Calculated properties

DFT (PBEsol) gives α-neodymium metaborate a unit cell volume (Z = 4) of 402.4 Å³.

r²SCAN+rVV10 gives CuNaTe (space group P4/nmm) a unit cell volume of 132.5 Å³ and a number of formula units Z of 2.

r²SCAN+rVV10 predicts that SnY2Se5 (space group Amm2) has a conventional cell volume (16 atoms) of 384.3 Å³.

DFT (PBEsol) predicts that HgLiAgSiS4 (space group I-4) has a unit-cell volume of 334.6 Å³ and a number of formula units Z of 2.